Calculated properties

DFT-PBEsol gives the lead zirconium niobium oxide Pb2ZrNbO6 in No. 99 a unit-cell volume (10 atoms) of 139.7 Å³. DFT-PBEsol gives the indium aluminum gallium oxide In2AlGaO6 in No. 146 a conventional cell volume (hexagonal axes) of 319.4 Å³, a number of atoms in the cell of 30 and a volume per atom of 10.65 Å³. PBE+D3(BJ) gives the calcium magnesium chloride CaMg3Cl8 in No. 12 a volume of the unit cell (24 atoms) of 565.0 Å³. DFT-r2SCAN gives intermetallic Au3In7 in No. 229 a cell volume V of 948.0 Å³, a number of atoms in the cell of 40 and a volume per atom of 23.70 Å³. r²SCAN+SOC predicts that ZrP2 (zirconium diphosphide) in No. 191 has a conventional cell volume of 49.15 Å³ and a number of atoms in the cell of 3. PET-OMAD-S (machine-learned potential) predicts that InZnAsS in No. 160 has a volume of the conventional unit cell (hexagonal axes) of 287.6 Å³ and a number of formula units Z of 3. DFT-r2SCAN predicts that Rh3AsP in No. 24 has a volume of the conventional unit cell of 292.5 Å³, a number of atoms in the cell of 20 and a volume per atom of 14.63 Å³. DFT-r2SCAN gives Na2PuSbS4 in P2/m a unit-cell volume (8 atoms) of 187.1 Å³. SCAN gives Au (gold) a conventional cell volume of 69.64 Å³ and a number of atoms in the cell of 4. r²SCAN+U gives the aluminum molybdenum oxide AlMoO3 in No. 11 a cell volume of 119.2 Å³ and a number of atoms in the cell of 10. DFT-PBE predicts that intermetallic Au2CuSn in No. 156 has a volume of the unit cell of 76.36 Å³ and a number of formula units Z of 1. DFT (LDA) gives B2AsP in P-4m2 a cell volume V of 49.13 Å³, a number of formula units Z of 1 and a volume per atom of 12.28 Å³. DFT-r2SCAN predicts that Sc2TeSe in No. 160 has a unit cell volume (hexagonal axes) of 272.0 Å³ and a number of formula units Z of 3. PET-OMat-S (machine-learned potential) predicts that Ti3N2 in R-3c has a volume of the unit cell (hexagonal axes) of 338.2 Å³, a number of formula units Z of 6 and a volume per atom of 11.27 Å³. DFT-r2SCAN gives NbZn2Si in P4/mmm a unit cell volume (4 atoms) of 58.10 Å³ and a volume per atom of 14.53 Å³. r²SCAN+rVV10 predicts that the manganese nickel silicide Mn7Ni16Si6 in No. 225 has a cell volume of 1360 Å³ and a number of atoms in the cell of 116.